In₄AlPAs₄ (Imm2, No. 44) by optPBE-vdW → unit cell volume 559.1 Å³, number of atoms in the cell 20, volume per atom 27.95 Å³
monoclinic HfO₂ by HSEsol → volume of the conventional unit cell 135.5 Å³, number of formula units Z 4
Ta2RuB2 (P4/mnc) by GGA-PBE → unit cell volume 238.2 Å³, number of atoms in the cell 20, volume per atom 11.91 Å³
zinc blende SiGe (F4̄3m, No. 216) by r²SCAN → cell volume V 170.5 Å³, number of formula units Z 4
TaNbN2 (Imm2) by PET-MAD-S 1.6 (machine-learned potential) → cell volume (8 atoms) 86.54 Å³
AsSBr (P21/m) by r2SCAN+D3(BJ) → unit cell volume 153.1 Å³, number of formula units Z 2
Zr₂Nb₂Si₃ (C2/m, No. 12) by r2SCAN+rVV10 → unit cell volume (Z = 2) 250.6 Å³, volume per atom 17.90 Å³
D022 TaNi₃ by GGA-PBEsol → conventional cell volume 95.22 Å³, number of atoms in the cell 8, volume per atom 11.90 Å³
MnFe₄Ni₁₅ (P4/mmm, No. 123) by r²SCAN → unit cell volume 218.5 Å³, number of formula units Z 1
B2Al4P5As (P3m1) by r²SCAN → unit cell volume 216.0 Å³, number of atoms in the cell 12
AsSe (Fm-3m) by GGA-PBEsol → cell volume (Z = 4) 166.7 Å³
monoclinic NiWO₄ by PET-OMat-S (machine-learned potential) → unit cell volume (12 atoms) 134.5 Å³